CoNi7Si8 (#2) by r2SCAN => energy above hull 2 meV/atom, cohesive energy 5.14 eV/atom, states at Fermi level 0.24 per eV per atom, unenhanced Sommerfeld coefficient 9.0 mJ/(mol K²), density 6.08 g/cm³